Simulation summary

Formula; Space group; System; Method; Result
tetragonal Pb2ZnF6; No. 139; on the lattice of Ba2ZnF6; DFT-HSE06; "mean nearest-neighbour (NN) spacing 2.266 Å; average distance from the Pb site to its 4 nearest neighbors 2.543 Å"
orthorhombic Y2Se3; No. 70; (001) face, 18.1 Å film; DFT-HSE06; "mean nearest-neighbour (NN) spacing 2.803 Å; vertical distance between the film's topmost and bottommost nuclei 16.29 Å; minimum interatomic distance 2.721 Å"
monoclinic ScLu2AlO6; No. 12; on the lattice of ScIn2AlO6; DFT-HSE06; "mean nearest-neighbour (NN) spacing 1.964 Å; average distance from the Lu site to its 5 nearest neighbors 2.237 Å"
tetragonal RuPtNi2; No. 123; (110) face, 9.3 Å film; DFT-r2SCAN; "mean nearest-neighbour (NN) spacing 2.500 Å; vertical distance between the film's topmost and bottommost nuclei 7.567 Å; minimum interatomic distance 2.448 Å"